First-principles data

[MS-PBEl] BeCu2SiSe4 (I-42m) (remark: doubtful: it includes the strain energy of another functional's geometry): heat of formation = -0.35 eV per atom
[r²SCAN] LiMgAlF6 (lithium magnesium aluminum fluoride) (P321), at 300 K: κL along a = 5.8 W/(m·K), b-axis lattice thermal conductivity = 5.8 W/(m·K), phonon thermal conductivity parallel to c = 5.8 W/(m·K)
[r²SCAN] LiBaLaIrO6 (F-43m): Js = 0.00 T
[the RPA on the volume (on r²SCAN's orbitals)] Li2MgCdHfO5 (Cm): V0 (RPA) = 10.36 Å³ per atom
[r²SCAN] Li2TiS3 (C2/m): calculated minimum direct energy gap = 1.15 eV
[HSE] yttrium sesquiselenide (Y2Se3) (Fddd): calculated minimum direct energy gap = 2.19 eV
[r²SCAN] LaCuZr2N4 (lanthanum copper zirconium nitride) (Cmcm): pressure derivative of the band gap = -14.7 meV/GPa, calculated ∂Eg/∂(ln V) = 2.91 eV, calculated change in the smallest direct energy gap per unit volumetric strain = 2.00 eV, modulus of hydrostatic compression = 198 GPa
[r²SCAN+rVV10] Ge2SbSe3 (P21/m), at 600 K (remark: metallic, and in good metals electrons carry most of the heat; the lattice part leaves out scattering by electrons, so may be too high): κL = 0.85 W/(m·K), lattice thermal conductivity without isotope scattering = 0.86 W/(m·K), lattice thermal conductivity κL for 100 nm grains = 0.75 W/(m·K), thermal diffusivity of the lattice = 0.54 mm²/s, constant-volume heat capacity = 1.58 MJ/(m³ K), mode-heat-capacity-weighted average anharmonic linewidth as a percentage of frequency = 6.9
[r²SCAN] Sc15Zr21B4C36 (Cm): K0 = 186 GPa
[r²SCAN] Cs2Gd4Cu4S9 (cesium gadolinium copper sulfide) (C2/m): largest magnetic moment from the spin density integrated over an atomic sphere = 6.96 μ_B
[r²SCAN] Zr4GeSb (P4/mcc): zz component of the Zr electric-field-gradient tensor in its principal axis system = 1.50 ×10²¹ V/m², asymmetry parameter η of the Zr EFG tensor = 0.29, abs(CQ) for Zr = 6.39 MHz, highest Zr NQR frequency = 1.89 MHz, zz component of the Ge electric-field-gradient tensor in its principal axis system = 13.1 ×10²¹ V/m², asymmetry parameter η of the Ge EFG tensor = 0.00
[r²SCAN+rVV10] Cs5U2S4ICl8 (Immm): centroid of the occupied S 3p PDOS (E_VBM = 0) = -3.46 eV, 5p orbital population per I atom (occupied states) = 5.7, centroid of the occupied I 5p PDOS (E_VBM = 0) = -1.66 eV, 3p orbital population per Cl atom (occupied states) = 5.5, centroid of the occupied Cl 3p PDOS (E_VBM = 0) = -3.19 eV
[optB88-vdW] Ge2STe (R3m), +1.5% biaxial strain in the (0001) plane: V/N = 26.0 Å³ per atom
[r²SCAN] Pt2Mo-type MoNi2(110), MoNi2-terminated, with MoNi2 beneath: displacement of surface nickel atoms away from the middle of the slab = -0.06 angstrom, displacement of surface molybdenum atoms away from the middle of the slab = -0.06 angstrom
[r²SCAN+rVV10] C10H28ClN5O11S (C2): ΔE_hull = 177 meV per atom, cohesive energy (E_coh) = 4.19 eV per atom, mass per unit volume = 1.63 g/cm^3
[r²SCAN] Tl3Sc2PuS6 (C2/m): net spin moment = 0.00 μB per atom
[HSE] TiAgGa2 (P4/mmm), on the lattice of ZrAgGa2: average DOS within approximately ±0.2 eV of the Fermi level = 0.366 states/eV per atom, ⟨vF⟩ = 5.855 10⁵ m/s
[r²SCAN, with independent particles] intermetallic Fe2CoAl (P4/nmm): 193 nm k value of the film = 1.60, refractive index n of the film at 193 nm = 1.69
[r²SCAN with spin–orbit coupling] InGaAsP (R3m), holes (remark: The undoped crystal's own electrons and holes change the coefficient by 10 μV/K or more up to 10¹⁸ per cm³ at 600 K and up to 10¹⁹ at 900 K, and the second set's often at heavier doping and lower temperature too. Those values, of which some even have their sign reversed, hang on the gap, and on giving electrons and holes the same relaxation time. r2SCAN usually makes a gap too narrow. HSE06 gives these bands a gap of 0.61 eV): 900 K Seebeck coefficient when doped to 1e+18 carriers per cubic centimeter = -73 μV/K, 900 K Seebeck coefficient when doped to 1e+19 carriers per cubic centimeter = 251 μV/K, 900 K Seebeck coefficient when doped to 1e+20 carriers per cubic centimeter = 222 μV/K, 900 K Seebeck coefficient when doped to 1e+21 carriers per cubic centimeter = 90 μV/K
[r²SCAN+rVV10] LaSbOSe2(001) (P4/nmm), Se-terminated, with Sb beneath: displacement of surface selenium atoms away from the middle of the slab = 0.01 angstrom
[r²SCAN+rVV10] BaSr2InO (barium strontium indium oxide) (P4/mmm): product of resistivity and electron mean free path along the least favourable axis = 50.6 ×10⁻¹⁶ Ω m²
[r²SCAN+rVV10] C7H8BiBr3Te (P21/c): ΔE_hull = 131 meV per atom, cohesive energy (E_coh) = 4.27 eV per atom, mass per unit volume = 3.50 g/cm^3, ΔEf with SOC = -0.144 eV per atom
[r²SCAN] intermetallic Fe2IrZn (P4/mmm): C11 = 240 GPa, C12 = 191 GPa, C13 = 157 GPa, C33 = 260 GPa, C44 = 121 GPa, C66 = 134 GPa
[r²SCAN] ZrMnNi4 (F-43m): ε2^inter(3 eV) = 15, ε2^inter(5 eV) = 9.0